First-principles data

| formula | space group | method | photon energy at which transitions between bands give an ε2 of 1 for the best-conducting or the mean polarisation [eV] | energy of the lowest plasmon for the best-conducting or the mean polarisation [eV] |
|---|---|---|---|---|
| CaY$_{3}$O$_{2}$N$_{2}$ | P3m1 | r2SCAN, for the best-conducting or the mean polarisation | 1.47 | 0.89 |